Compound & Symmetry & Method & Remark & Result \\
\hline
MgTaRh2 & Fm-3m & PBEsol+DMFT & - & γ 7.892 mJ/(mol K²) \\
CaB2C16 & Cm & r2SCAN, quasi-harmonic to first order, at constant pressure, with the electrons' part, if any & - & heat capacity at constant pressure at 300 K (r2SCAN) 182 J/(mol K) \\
NaLi4Zn3F12 & Im-3 & r2SCAN & - & energy above hull (E_hull) 55 meV/atom; cohesion energy 3.80 eV/atom; DOS at the Fermi level 0.75 per eV per atom; unenhanced Sommerfeld coefficient γ 35.6 mJ/(mol K²); density 3.94 g/cm3 \\
LaNi & Cmcm & r2SCAN, harmonic, at constant volume & - & harmonic heat capacity CV at 298 K (r2SCAN) 49.0 J/(mol K) \\
Pt3Zn7 & C2/m & r2SCAN & - & energy above hull (E_hull) 39 meV/atom; cohesion energy 3.18 eV/atom; DOS at the Fermi level 0.30 per eV per atom; unenhanced Sommerfeld coefficient γ 7.0 mJ/(mol K²); density 12.29 g/cm3; SOC-corrected formation energy -0.423 eV/atom \\
Li4Pt2CdZn & P-4m2 & r2SCAN & - & energy above hull (E_hull) 0.0 meV/atom; cohesion energy 3.05 eV/atom; DOS at the Fermi level 0.26 per eV per atom; unenhanced Sommerfeld coefficient γ 4.80 mJ/(mol K²); density 8.44 g/cm3; SOC-corrected formation energy -0.504 eV/atom \\
Ca3LaMg2 & Pmc21 & r2SCAN & - & energy above hull (E_hull) 54 meV/atom; cohesion energy 2.29 eV/atom; DOS at the Fermi level 1.12 per eV per atom; unenhanced Sommerfeld coefficient γ 15.90 mJ/(mol K²); density 2.44 g/cm3 \\
MgCuZn4 & Pmma & r2SCAN & - & energy above hull (E_hull) 68 meV/atom; cohesion energy 1.99 eV/atom; DOS at the Fermi level 0.25 per eV per atom; unenhanced Sommerfeld coefficient γ 3.60 mJ/(mol K²); density 6.61 g/cm3 \\
Sc4Ir7Sn6 & Im-3m & r2SCAN & - & energy above hull (E_hull) 60 meV/atom; cohesion energy 5.72 eV/atom; DOS at the Fermi level 0.38 per eV per atom; unenhanced Sommerfeld coefficient γ 15.1 mJ/(mol K²); density 11.92 g/cm3; SOC-corrected formation energy -0.667 eV/atom \\
NiGa with Co on 3 of 10 Ni sites and Sn on 4 of 10 Ga sites & - & r2SCAN & it fails the test of stability & volume change on formation from the elements -16.37 %; ΔHf -0.1307 eV/atom; reaction energy for formation from competing phases 0.1686 eV/atom \\
BaCu2Ga & R-3m & r2SCAN & - & CV at 50 K 46.0 J/(mol K); CV at 100 K 76.4 J/(mol K); CV at 200 K 92.4 J/(mol K); CV at 298 K 96.4 J/(mol K); CV at 600 K 98.8 J/(mol K); CV at 1000 K 99.6 J/(mol K) \\
Pd3Tl2S2 & R-3m & r2SCAN & - & CV at 50 K 81.2 J/(mol K); CV at 100 K 123.9 J/(mol K); CV at 200 K 155.4 J/(mol K); CV at 298 K 165.2 J/(mol K); CV at 600 K 172.2 J/(mol K); CV at 1000 K 173.6 J/(mol K) \\